At the DFT (r2SCAN) level, Hf3Cu5 intermetallic in P4/mmm, #123 shows a cell volume of 122.5 Å³ and a number of atoms in the cell of 8.
At the PET-OMAD-S+D3(BJ) (machine-learned potential) level, Si2Se3S in C2, #5 (remark: doubtful: it relaxed to a cell whose proportions differ from the given one's by over 8%) shows a unit cell volume of 269.6 Å³ and a number of formula units Z of 2.
At the DFT (PBEsol) level, scandium selenide (Sc4Se) in Cmce, #64 shows a volume of the conventional unit cell (Z = 4) of 472.6 Å³.
At the DFT (r2SCAN) level, LaIr intermetallic in R-3m, #166 shows a conventional cell volume (hexagonal axes) of 371.4 Å³ and a number of formula units Z of 6.
At the PBE+D3(BJ) level, Nb2Pt3SSe9 in P3m1, #156 shows a unit-cell volume of 308.0 Å³ and a number of atoms in the cell of 15.
According to hybrid DFT (HSE06), WC-type molybdenum phosphide has a unit cell volume (Z = 1) of 28.15 Å³.
According to r2SCAN+rVV10, RbTc2O3F3 in Fdd2, #43 has a cell volume V of 1107 Å³ and a number of formula units Z of 8.
At the DFT (r2SCAN) level, Hf2Ta2C3 in C2/m shows a cell volume (14 atoms) of 185.8 Å³ and a volume per atom of 13.27 Å³.
According to r2SCAN+rVV10, zinc iron aluminum telluride (ZnFeAl2Te6) in P2, #3 has a unit cell volume (80 atoms) of 2318 Å³.
According to DFT (r2SCAN), bismuth copper oxide (BiCu3O6) in Cmmm, #65 has a volume of the unit cell (20 atoms) of 223.8 Å³.
At the PET-OMat-S (machine-learned potential) level, Co3Cu intermetallic in P-6m2, #187 shows a cell volume V of 44.29 Å³ and a number of formula units Z of 1.
At the DFT (r2SCAN) level, rubidium thallium copper fluoride (Rb2TlCuF6) in Fm-3m, #225 shows a cell volume V of 683.6 Å³ and a number of atoms in the cell of 40.
At the DFT (PBEsol) level, Heusler TiCo2Al in Fm-3m shows a volume of the unit cell (Z = 4) of 190.9 Å³.
According to DFT (r2SCAN), potassium niobium nitride (KNbN2) in Pbca, #61 has a conventional cell volume (64 atoms) of 1154 Å³ and a volume per atom of 18.03 Å³.
According to DFT (r2SCAN), CaAl2SiS6 in Cmce, #64 has a unit cell volume of 1830 Å³, a number of atoms in the cell of 80 and a volume per atom of 22.87 Å³.
According to HSE06+D3, 3R-molybdenum disulfide has a volume of the unit cell (hexagonal axes, Z = 3) of 149.2 Å³.
According to PET-OMat-S (machine-learned potential), Cu2CdSnSeSTe2 in Cm, #8 has a cell volume of 433.6 Å³, a number of formula units Z of 2 and a volume per atom of 27.10 Å³.
According to r2SCAN+D3(BJ), potassium zinc antimonide (KZnSb) in F-43m, #216 has a unit cell volume (Z = 4) of 324.1 Å³.
According to r2SCAN+U, lithium manganese oxide (Li4Mn5O9) in C2/m, #12 has a unit cell volume (36 atoms) of 331.9 Å³.
According to DFT (r2SCAN), cesium thallium indium bromide (Cs2TlInBr4) in P2/m, #10 has a cell volume V (8 atoms) of 340.4 Å³ and a volume per atom of 42.55 Å³.
At the hybrid DFT (HSE06) level, scandium indium cadmium selenide (ScInCdSe3) in Cmcm, #63 (remark: doubtful: this method may have relaxed the cell to another structure than the given one) shows a cell volume V of 652.5 Å³, a number of atoms in the cell of 24 and a volume per atom of 27.19 Å³.
At the SCAN level, calcium tin sulfide (CaSnS2) in P4/mmm, #123 shows a unit cell volume (4 atoms) of 95.16 Å³ and a volume per atom of 23.79 Å³.
According to SevenNet-l3i5+D3(BJ) (machine-learned potential), cesium mercury antimonide (CsHgSb) in P63/mmc, #194 has a unit cell volume of 231.1 Å³ and a number of formula units Z of 2.
According to PET-OMat-S (machine-learned potential), Nb2CoNi3 intermetallic in Cmmm, #65 has a unit-cell volume (12 atoms) of 156.8 Å³ and a volume per atom of 13.07 Å³.